DFT results

[DFT (r2SCAN)] rhombohedral Cs₂F₂Fe₂O₃ (R32): density = 3.66 g/cm³, energy above competing phases = 34 meV/atom, cohesive energy = 4.50 eV/atom
[r²SCAN+rVV10] NbOCl2 (C2): density = 3.71 g/cm³, energy above competing phases = -37 meV/atom, cohesive energy = 5.19 eV/atom
[DFT (r2SCAN)] hexagonal CrIr₂Re₂ (P6₃/mmc): density = 18.95 g/cm³, cohesive energy = 6.71 eV/atom, states at Fermi level = 0.66 per eV per atom
[r²SCAN+U] cubic Cl₆Cu₄SV (F4̄3m): density = 3.29 g/cm³, energy above competing phases = 19 meV/atom, states at Fermi level = 0.23 per eV per atom
[DFT (PBE)] tetragonal Cu₂MoO₄ (I4₁/amd): density = 4.29 g/cm³, energy above competing phases = 11 meV/atom, cohesive energy = 4.97 eV/atom
[optB86b-vdW] tetragonal BaCu₂Se₂ (I4/mmm): density = 6.61 g/cm³, energy above competing phases = 34 meV/atom
[r²SCAN+U] LiNiPO4 (Imma): density = 4.31 g/cm³, energy above competing phases = 54 meV/atom
[r²SCAN+rVV10] tetragonal Ta₂Te (P4/nmm): density = 12.58 g/cm³, cohesive energy = 6.65 eV/atom, states at Fermi level = 0.82 per eV per atom
[DFT (r2SCAN)] hexagonal InLuNi (P6̄2m): density = 10.16 g/cm³, cohesive energy = 4.32 eV/atom, states at Fermi level = 0.74 per eV per atom
[optB86b-vdW] cubic tin monoxide (P2₁3): density = 6.22 g/cm³, energy above competing phases = 92 meV/atom [experiment: SnO (tetragonal, P4/nmm): density = 6.446 g/cm³]
[DFT (PBE)] scheelite rubidium perrhenate: density = 4.57 g/cm³, energy above competing phases = -257 meV/atom, cohesive energy = 5.47 eV/atom [experiment: density = 4.99 g/cm³ (H0_4)]
[DFT (r2SCAN)] BaB2O4 (Aea2): density = 3.75 g/cm³, cohesive energy = 6.57 eV/atom [experiment: BaB2O4 (β, R3c): density = 3.85 g/cm³ (calculated from X-ray cell, X-ray diffraction)]
[DFT (r2SCAN)] rhombohedral CaNiO₃ (R3̄c): density = 4.86 g/cm³, cohesive energy = 4.86 eV/atom
[r²SCAN+D4] Au2IBr (C2/m): density = 8.00 g/cm³, energy above competing phases = 28 meV/atom
[r²SCAN+rVV10] orthorhombic Cs₂PdPt (Amm2): density = 6.78 g/cm³, cohesive energy = 3.02 eV/atom, states at Fermi level = 0.20 per eV per atom
[optB86b-vdW] CsAgCl2 (Cmcm): density = 4.44 g/cm³, energy above competing phases = -10 meV/atom
[DFT (PBE)] orthorhombic Au₂La (Imma): density = 12.04 g/cm³, energy above competing phases = -62 meV/atom, cohesive energy = 4.26 eV/atom, states at Fermi level = 0.80 per eV per atom
[DFT (r2SCAN)] orthorhombic ordered Cs₀.₅Rb₀.₅AuO (Fmm2): density = 6.96 g/cm³, energy above competing phases = 7 meV/atom, cohesive energy = 3.26 eV/atom
[r²SCAN+rVV10] RbAgHfTe3 (Cmcm): density = 6.72 g/cm³, energy above competing phases = 41 meV/atom, cohesive energy = 3.90 eV/atom
[DFT (r2SCAN)] ScBeSiAs (P4/nmm): density = 4.16 g/cm³, cohesive energy = 4.42 eV/atom, states at Fermi level = 0.166 per eV per atom
[r²SCAN+rVV10] tetragonal AlLiMg₂Te₄ (I4̄): density = 3.92 g/cm³, energy above competing phases = 9 meV/atom, cohesive energy = 3.30 eV/atom
[DFT (PBE)] NpZn2Si2 (I4/mmm): density = 8.24 g/cm³, energy above competing phases = 50 meV/atom, cohesive energy = 3.45 eV/atom, states at Fermi level = 1.09 per eV per atom
[DFT (r2SCAN)] YThCTe (R3m): density = 8.05 g/cm³, energy above competing phases = 22 meV/atom, cohesive energy = 6.01 eV/atom, states at Fermi level = 0.60 per eV per atom
[r²SCAN+U] triclinic CuMnO₃ (P1̄): density = 5.71 g/cm³, energy above competing phases = 6 meV/atom
[r²SCAN+rVV10] orthorhombic LaLiSe₃Sr (Imm2): density = 4.67 g/cm³, energy above competing phases = 58 meV/atom, cohesive energy = 4.73 eV/atom
[r²SCAN+rVV10] tetragonal BiBrCaO₂ (I4mm): density = 6.22 g/cm³, energy above competing phases = 6 meV/atom, cohesive energy = 4.55 eV/atom
[DFT (r2SCAN)] orthorhombic lithium perchlorate (Cmcm): density = 2.59 g/cm³, energy above competing phases = 65 meV/atom, cohesive energy = 3.02 eV/atom [experiment: LiClO4 (orthorhombic, Pnma): density = 2.428 g/cm³]
[r²SCAN+U] Ba3NiO5 (I4/mcm): density = 5.98 g/cm³, energy above competing phases = 68 meV/atom, states at Fermi level = 0.32 per eV per atom
[DFT (r2SCAN)] cubic HfNi₄Pt (F4̄3m): density = 13.40 g/cm³, cohesive energy = 5.63 eV/atom, states at Fermi level = 0.63 per eV per atom
[DFT (PBE)] orthorhombic antimony tetroxide (Pmmn): density = 5.02 g/cm³, energy above competing phases = 132 meV/atom, cohesive energy = 4.16 eV/atom [experiment: SbO2 (cervantite, Pna21): density = 6.64 g/cm³; SbO2 (phase not stated): cohesive energy = 4.1853 eV per atom (0 K)]
[optB86b-vdW] Zr2HI3Br3 (Amm2): density = 4.81 g/cm³, energy above competing phases = 65 meV/atom, states at Fermi level = 0.15 per eV per atom
[r²SCAN+rVV10] Cs2Hg3Se4 (Ibam): density = 6.81 g/cm³, energy above competing phases = -36 meV/atom, cohesive energy = 2.38 eV/atom [experiment: density = 6.83 g/cm³ (orthorhombic, X-ray density)]